According to SG4, monoclinic Mg3SnPb2As3Sb3 (space group Cm) has a unit cell volume of 743.4 Å³ and a number of atoms in the cell of 24. According to HSE06 hybrid DFT, rhombohedral Li3Ga5N6 (space group R3m) has a unit cell volume (hexagonal axes, 84 atoms) of 878.6 Å³ and a volume per atom of 10.46 Å³. At the rev-vdW-DF2 level, tetragonal Pb2CrN2 (space group I4/mmm) shows a unit cell volume of 194.4 Å³ and a number of atoms in the cell of 10. According to r2SCAN+rVV10, trigonal Hf2Sn2PtS10 (space group P-3m1) has a unit cell volume of 328.7 Å³ and a number of formula units Z of 1. At the DFT (PBEsol) level, orthorhombic NbVNi6 (space group Pmm2) shows a unit cell volume (8 atoms) of 90.76 Å³. At the DFT (PBE) level, rhombohedral SmFe2Ni (space group R-3m) shows a unit cell volume (hexagonal axes) of 558.7 Å³, a number of atoms in the cell of 36 and a volume per atom of 15.52 Å³. At the r2SCAN meta-GGA level, orthorhombic Tl2SrO4 (space group Pnma) shows a unit cell volume of 406.6 Å³ and a number of formula units Z of 4. At the DFT-LDA level, cubic V4ON3 (space group Pm-3m) shows a unit cell volume of 66.81 Å³, a number of formula units Z of 1 and a volume per atom of 8.351 Å³. According to MACE-MPA-0 (machine-learned potential), In2GeSiO7 (space group Cm) has a unit cell volume of 284.9 Å³, a number of atoms in the cell of 22 and a volume per atom of 12.95 Å³. At the PET-MAD-S 1.6 (machine-learned potential) level, orthorhombic RuCu2Al6 (space group Cmcm) shows a unit cell volume (36 atoms) of 584.3 Å³ and a volume per atom of 16.23 Å³. According to HISS+SOC, Mg2Ir3Sb (space group P-3m1) has a unit cell volume of 90.06 Å³ and a number of atoms in the cell of 6. At the DFT (PBEsol) level, PtMn7 (space group P-6m2) shows a unit cell volume of 87.35 Å³ and a number of atoms in the cell of 8. According to r2SCAN meta-GGA, RbHTe (space group P4mm) has a unit cell volume (3 atoms) of 95.91 Å³. According to PET-OMat-S+D3(BJ) (machine-learned potential), triclinic Bi3SbSTe5 (space group P1) has a unit cell volume (Z = 1) of 323.0 Å³. At the r2SCAN meta-GGA level, orthorhombic GaAl2PAs2 (space group Imm2) shows a unit cell volume (Z = 2) of 263.8 Å³ and a volume per atom of 21.98 Å³. According to DFT (PBEsol), Rb2Mg2PSb (space group P4mm) has a unit cell volume of 177.3 Å³, a number of formula units Z of 1 and a volume per atom of 29.54 Å³. At the r2SCAN meta-GGA level, cubic Ta4Ir2N (space group Fd-3m) shows a unit cell volume (112 atoms) of 1681 Å³ and a volume per atom of 15.01 Å³. At the HISS level, tetragonal Sc3Ir2In (space group P4/mmm) shows a unit cell volume (6 atoms) of 111.4 Å³. At the DFT-LDA level, monoclinic CdMg2S2O (space group Cm) shows a unit cell volume of 455.3 Å³ and a number of atoms in the cell of 24. According to DFT-LDA, rhombohedral ordered In0.5GaAl0.5S3 (space group R3) has a unit cell volume (hexagonal axes, 30 atoms) of 547.7 Å³ and a volume per atom of 18.26 Å³. At the r2SCAN meta-GGA level, tetragonal Y3Mg2Al (space group P4/mmm) shows a unit cell volume (Z = 1) of 157.1 Å³ and a volume per atom of 26.18 Å³. At the r2SCAN meta-GGA level, triclinic Ti3Au3Zn3AlGa2 (space group P-1) shows a unit cell volume of 187.4 Å³ and a number of formula units Z of 1. According to BEEF-vdW, tetragonal ZrMoZn6 (space group P4/mmm) has a unit cell volume of 130.0 Å³ and a number of formula units Z of 1. At the r2SCAN meta-GGA level, monoclinic AgMg2InS4 (space group Cm) shows a unit cell volume of 377.4 Å³, a number of formula units Z of 2 and a volume per atom of 23.59 Å³. According to r2SCAN meta-GGA, Hg4TeSe3 (space group P-43m) has a unit cell volume of 249.8 Å³ and a number of formula units Z of 1. According to HSE06 hybrid DFT, wolframite indium orthotantalate has a unit cell volume (Z = 2) of 144.8 Å³. At the DFT-LDA level, hexagonal WMoS2Se2 (space group P-6m2) shows a unit cell volume of 108.7 Å³, a number of formula units Z of 1 and a volume per atom of 18.12 Å³. According to PBE+D3(BJ), copper has a unit cell volume (4 atoms) of 45.48 Å³. According to DFT (PBEsol), trigonal Sc2PdNi3Al2 (space group P3m1) has a unit cell volume (Z = 1) of 118.4 Å³. At the r2SCAN meta-GGA level, tetragonal ordered AuCd0.5Zn0.5 (space group I4/mmm) shows a unit cell volume (8 atoms) of 139.0 Å³. At the r2SCAN+rVV10 level, Sr3LaScN4 (space group P-1) shows a unit cell volume (Z = 4) of 691.6 Å³ and a volume per atom of 19.21 Å³. According to DFT (PBEsol), L12 MgAg3 has a unit cell volume of 67.93 Å³ and a number of formula units Z of 1.